Computed values

crystal, space group, method, lightness in the CIE L*a*b* color space, CIELAB red-green coordinate a*, yellowness (b*), chroma C*
Y2PdAg6, C2/m, r2SCAN, 77, 2, 4, 5